DFT results

According to PET-OMAD-S (machine-learned potential), C15 ScAl₂ (#227) (remark: without LO-TO splitting) has an ω_max(Γ) of 467 cm^-1.